Computed values

Within MACE-MPA-0 (machine-learned potential), Hf4AlC2As [P-6m2] is found to have a lowest zone-center optical phonon frequency (negative if imaginary) of 58.01 cm⁻¹.
Within r2SCAN, Se₂SnTa [P6̄m2] ([11̄00] axis strained uniaxially by -1.5%) is found to have a lowest zone-center optical phonon frequency (negative if imaginary) of 32.01 cm⁻¹.
CuInMn₂Te₄ [I4̄2m] was studied in MACE-MPA-0+D3(BJ) (machine-learned potential), where its lowest zone-center optical phonon frequency (negative if imaginary) equals 43.99 cm⁻¹.
Cd5STe4 [I-4] was studied in LDA, where its lowest zone-center optical phonon frequency (negative if imaginary) equals 41.59 cm⁻¹.
Sc₂Se₂Te [R3m] was studied in r²SCAN+rVV10, where its lowest zone-center optical phonon frequency (negative if imaginary) equals 60.06 cm⁻¹.
La2BiO2 [I4/mmm] (+0.8% biaxial strain in the (001) plane) was studied in r2SCAN, where its lowest zone-center optical phonon frequency (negative if imaginary) equals 57.67 cm⁻¹.
Within PBEsol, Ag₂LiMg₃ [P4/mmm] is found to have a lowest zone-center optical phonon frequency (negative if imaginary) of 79.79 cm⁻¹, a reflectance at 589 nm of 66.09 %, a real part of the complex refractive index at 589 nm of 2.344, a k at 589 nm of 4.058, a real part of the complex refractive index at 193 nm of 0.479 and a k at 193 nm of 1.236.
BaBi2O4 [C2/m] was studied in PBEsol, where its lowest zone-center optical phonon frequency (negative if imaginary) equals 59.25 cm⁻¹, its direction-averaged optical dielectric constant equals 4.889 and its n_avg (long-wavelength limit, mean over directions) equals 2.211.
S₅SeSn₂Zr [P3m1] (biaxially strained by +1.6% in the (0001) plane, cell otherwise fixed) was studied in rVV10, where its lowest zone-center optical phonon frequency (negative if imaginary) equals 20.05 cm⁻¹.
Al₂CuPdZr₂ [C2/m] was studied in PBEsol, where its lowest zone-center optical phonon frequency (negative if imaginary) equals 103.4 cm⁻¹.
Within r2SCAN, A15 IrNb₃ (ε_biax = -0.5% in the (001) plane) is found to have a lowest zone-center optical phonon frequency (negative if imaginary) of 112.7 cm⁻¹.
MgCu2GeSe3Te [Cm] was studied in SevenNet-l3i5 (machine-learned potential), where its lowest zone-center optical phonon frequency (negative if imaginary) equals 51.13 cm⁻¹.